Within HSE06, SiB₂O₅ (space group No. 4) is found to have a net magnetization of 0.00 μB per atom.
Within derived from HSE06, and from the study of doping limits (r2SCAN, against HSE06's band edges), KMgAs (potassium magnesium arsenide) (space group No. 129) is found to have a separation of the n-type and p-type Fermi-level pinning energies of 2.87 eV.
β-SnSe (space group Cmcm) was studied in r2SCAN with spin–orbit coupling (remark: The undoped crystal's own electrons and holes change the coefficient by 10 μV/K or more up to 10¹⁸ per cm³ at 600 K and up to 10¹⁹ at 900 K, and the second set's often at heavier doping and lower temperature too. Those values hang on the gap, and on giving electrons and holes the same relaxation time. r2SCAN usually makes a gap too narrow. HSE06 gives these bands a gap of 0.45 eV), where its thermopower S (undoped, c direction, 300 K) equals 542 μV K⁻¹, its thermopower S (undoped, c direction, 600 K) equals 384 μV K⁻¹ and its thermopower S (undoped, c direction, 900 K) equals 315 μV K⁻¹.
KNaTe (potassium sodium telluride) (space group No. 62) was studied in r2SCAN+rVV10, where its me* (DOS) equals 0.24 m_e, its Nc at room temperature equals 2.9e+18 cm⁻³, its energy separation between the two lowest conduction bands equals 0.90 eV, its hole effective mass equals 1.5 m_e, its hole density-of-states effective mass equals 1.8 m_e and its Nv at room temperature equals 6e+19 cm⁻³.
Ni3Mn3S8 (space group R-3m) was studied in r2SCAN, where its calculated Eg equals 0.00 eV.
CaHOF (100) (space group No. 31) (10.6 Å thick film) was studied in HSE06, where its surface electron affinity equals 1.17 eV.
Within HSE06, NaLi₂SiF₈ (space group No. 10) is found to have a calculated Eg of 3.80 eV.
Within r2SCAN, the (112̄0) surface of CaYPt₄In₂ intermetallic (space group No. 187) (6.8 Å thick film) (remark: doubtful) is found to have an electronic density of states near the Fermi level (within about 0.2 eV) of 0.376 states/eV per atom.